DFT results

ZrPd5Si [P4/mmm] by r2SCAN (remark: −2.18 eV on another face) => adsorption energy of S by r2SCAN -1.335 eV